SrZn₂O₃ [Immm], N on the O site (N(O)), 4j, frac. coords. 0.5 0 0.2 by r²SCAN with HSE06 band edges -> unpaired electron count at charge +3 2, unpaired electron count at charge +1 2, unpaired electron count at charge 0 1, unpaired electron count at charge -1 0.00
Li₂CdI₄ [Pnma] by r²SCAN+rVV10 -> enthalpy of formation -1.07 eV/atom
ZnCrP₂O₇ [P-1] by r²SCAN+U -> average on-site plus induced spin moment μs per Cr 4 μ_B
MnZn2 [I41/amd] by r²SCAN -> Im ε_inter at ħω = 0.5 eV 73, Im ε_inter at ħω = 0.75 eV 50, Im ε_inter at ħω = 1 eV 35, Im ε_inter at ħω = 1.25 eV 30, Im ε_inter at ħω = 1.5 eV 31, Im ε_inter at ħω = 2 eV 22
BaCo₂B₂ [I4/mmm] by r²SCAN -> density 6.16 g cm⁻³, E_hull (compound itself excluded from the hull) 12 meV per atom, E_coh 5.00 eV/atom, total density of states (TDOS) at EF 0.34 per eV per atom
GdMnRuGe2 [I-4m2] by MACE-MPA-0 (machine-learned potential) (remark: not the ground state) -> minimum optical phonon frequency ω_min at the Γ point (imaginary modes negative) 92.80 1/cm
Cs₂Hg₃Sn₂S₈ [P-1] by r²SCAN -> minimum optical phonon frequency ω_min at the Γ point (imaginary modes negative) 26.05 1/cm
Sc₂In₂SbTe₃ [Imm2] by GGA-PBEsol -> enthalpy of formation -0.66 eV/atom